Calculated properties

crystal  symmetry  functional  result
Bi₂TaO₅F  Pca2₁  r2SCAN  unit cell volume 489.6 Å³; number of formula units Z 4
AgInCuSn  Pm  PET-OMAD-S (machine-learned potential)  volume of the unit cell 155.8 Å³; number of formula units Z 2
YSe₂  P4/nmm  PET-OMat-S (machine-learned potential)  unit cell volume (6 atoms) 138.2 Å³
Mg₄MnSe₄Te  I-4  PBEsol  volume of the unit cell (20 atoms) 539.7 Å³; volume per atom 26.98 Å³
CuF  P63/mmc  PET-MAD-S 1.6 (machine-learned potential)  cell volume V 54.04 Å³; number of atoms in the cell 4
calcite-type AlBO₃  -  r2SCAN  unit cell volume (hexagonal axes, Z = 6) 237.1 Å³; volume per atom 7.902 Å³
wurtzite GaAs  P6₃mc  LDA  unit cell volume (Z = 2) 88.76 Å³
Sn₂(SO₄)₃  R-3  r2SCAN  cell volume (hexagonal axes) 1536 Å³; number of atoms in the cell 102
chalcopyrite CdGeAs₂  -  r²SCAN+rVV10  cell volume V (16 atoms) 398.9 Å³
wurtzite ZnSe  -  Stillinger-Weber (force field)  cell volume V 91.09 Å³; number of atoms in the cell 4
Al5N4  P63mc  r2SCAN  conventional cell volume (Z = 2) 202.3 Å³
ordered SmMg₂.₅Cd₀.₅Ni  C2/m  r2SCAN  cell volume V 850.4 Å³; number of atoms in the cell 40
LiMnCl3  P-1  r2SCAN  unit cell volume 411.0 Å³; number of atoms in the cell 20
AgFeS₂O₈  C2/m  PBE+U  cell volume V 336.0 Å³; number of formula units Z 2
matlockite (PbClF)  P4/nmm  r2SCAN  volume of the unit cell (6 atoms) 122.9 Å³
CsMg₂BiH₂  P-3m1  r²SCAN+rVV10  volume of the unit cell 164.8 Å³; number of formula units Z 1; volume per atom 27.46 Å³